Computed values

[DFT-HSE06] Ga1 N1 O1 Zn1 in #29, vacant Ga site (Va_{Ga}) (remark: further charges may be stable): transition level ε(-/2-) measured from the VBM = 2.36 eV
[r2SCAN with HSE06 band edges] O3 Sr2 Zn1 in #62, Sr-site La (La_{Sr}), site 4c at 0.09 0.25 0.22: transition level ε(+/0) measured from the VBM = 4.27 eV, transition level ε(+/0) measured down from the CBM = 0.03 eV